Laboratory data

In the laboratory, ErRhIn (P-62m, 9 atoms per cell) shows a volume of the conventional unit cell of 185 Å³.